Calculated properties

According to PBEsol, RhPbF6 (space group R-3) (in the SnRhF6 lattice) has a magnetization M of 0.12 μB/atom. According to r²SCAN, the 119Sn Mössbauer spectrum of SrAuGa2Sn (space group Imm2) has a Sn Mössbauer shift δ (w.r.t. CaSnO3 or SnO2) of 2.02 mm/s, a Mössbauer quadrupole splitting of tin of 0.84 mm/s, a Sn-site V_zz of -10.1 ×10²¹ V/m² and a Sn quadrupolar asymmetry parameter η_Q of 0.20. At the r²SCAN level, In3AuPd2Y3 (space group P-62m) shows a Fermi-level density of states g(E_F) in the presence of SOC of 0.57 per eV per atom. At the r2SCAN+rVV10 with HSE06 band edges level, a F-for-Se substitution in Sc2GeSe4 (space group Fd-3m) shows a no. of unpaired electrons for defect charge +1 of 0.00 and a no. of unpaired electrons for defect charge 0 of 1. At the r²SCAN level, Zn4Cu4Sr3 (space group Immm) shows a σ_abs/V for a small spherical nanoparticle in water at λ = 400–700 nm of 29 μm²/μm³ and a σ_abs/V for a small spherical nanoparticle in water at λ = 700–1350 nm of 4.1 μm²/μm³. According to r2SCAN and r2SCAN+rVV10, Ga2TeSe2 (space group I4_1md) has a highest linear electro-optical (Pockels) coefficient of 1.78 pm/V, a maximum n³r of 27.1 pm/V and a maximum n³r/ε with ε along the applied field of 3.47 pm/V. According to PET-OMAD-S (machine-learned potential), HfSH2 (space group R3m) (in the HfSeH2 lattice) has a lowest optical-branch frequency at the BZ center (negative for an imaginary mode) of 246.7 cm⁻¹. At the HSE06 level, Ag3Y3Cd4Mg2 (space group Imm2) shows a density of states within about 0.4 eV of the Fermi energy of 0.354 states/eV per atom and an energy relative to the composition-weighted average of Mg2YAg and Cd2YAg in their F-43m forms of 9.251 meV per atom. At the r²SCAN level, Al3NiHf3Ge2 (space group P-62m) shows a 5d-projected local density of states at the Fermi level per eV per hafnium atom of 0.77, a 3d-projected local density of states at the Fermi level per eV per nickel atom of 0.44, a 3p-projected local density of states at the Fermi level per eV per aluminum atom of 0.12, a 4s-projected local density of states at the Fermi level per eV per germanium atom of 0.008 and a 4p-projected local density of states at the Fermi level per eV per germanium atom of 0.082. According to r2SCAN with spin–orbit coupling, CB electrons in HfOSe (space group P2_13) has a maximum power factor divided by relaxation time at 300 K of 15 ×10¹⁰ W/(m K² s), a maximum power factor divided by relaxation time at 600 K of 36 ×10¹⁰ W/(m K² s) and a maximum power factor divided by relaxation time at 900 K of 49 ×10¹⁰ W/(m K² s). According to HSE06, C12H8CuN4O2 (space group P21) has a calculated bandgap of 3.12 eV. According to r2SCAN+U with independent particles and HSE06's gap, where absorption reaches 1 per μm, CoGa2O4 (space group Imma) (on the r2SCAN+U structure) has a calculated optical bandgap (E_g^opt) of 3.91 eV. In experiments on CoGa2O4 (spinel, Fd-3m), the optical gap is 3.55 eV (single crystal, ellipsometry). At the r²SCAN level, NbLaCa2O6 (space group R3) (remark: signs depend on the cell's orientation) shows a second-order nonlinear coefficient d33 of -7.57 pm/V, a second-order nonlinear coefficient d22 of 2.60 pm/V, a second-order nonlinear coefficient d11 of -1.81 pm/V and a second-order nonlinear coefficient d31 of -0.63 pm/V. At the r²SCAN level, Au2Sr (space group Imma) shows a Sr-site V_zz of -0.65 ×10²¹ V/m², a Sr quadrupolar asymmetry parameter η_Q of 0.67, a Sr quadrupolar coupling constant C_Q (absolute value) of 4.82 MHz and a position of the highest-frequency peak in the strontium NQR spectrum of 0.774 MHz. According to HSE06, RhRbSeS (space group R3m) has a calculated bandgap of 1.98 eV. At the r²SCAN level, Pt3SrO6 (space group Cmmm) shows an energy separation between the two highest valence bands of 0.22 eV. According to r²SCAN, Ca2Ga (space group Pnma) has a CIELAB lightness L* of 80, an a* value of -2, a b* coordinate in CIELAB colour space of -2 and a CIE 1976 a,b chroma of 3. According to r²SCAN, LiSiSe2 (space group P-1) has an enthalpy of formation of -0.87 eV per atom. According to r²SCAN, Rh2KAs2 (space group I4/mmm) has a phonon free energy at 50 K of 30 meV per atom, a phonon free energy at 100 K of 26 meV per atom, a phonon free energy at 200 K of 6 meV per atom, a phonon free energy at 298 K of -24 meV per atom, a phonon free energy at 600 K of -161 meV per atom and a phonon free energy at 1000 K of -401 meV per atom. According to rev-vdW-DF2, Pr2OBr2 (space group P-4m2) (remark: 4f moments left out) has a magnetization M of 0.00 μB/atom. According to r2SCAN+U, CrLi2Cl4 (space group C2/c) has a Li-projected mean phonon frequency of 268 cm⁻¹, a Cr-projected mean phonon frequency of 177 cm⁻¹ and a Cl-projected mean phonon frequency of 163 cm⁻¹. At the PBEsol level, the (100) surface of In2AlAs2Sb (space group I-4m2) (4.3 Å film) shows a surface energy σ of 0.48 J m-2. According to r2SCAN+U, FeGe(BO3)2 (space group P-1) (at 600 K) has a cubic-to-harmonic force ratio in percent at classical thermal displacements of 17, a four-phonon percentage of the total scattering rate of heat-carrying phonons of 8 and a 100 × κ_C/(κ_P + κ_C) of 6. According to r2SCAN+rVV10, TlK5Br6 (space group C2/m) has a bulk elastic modulus of 18 GPa.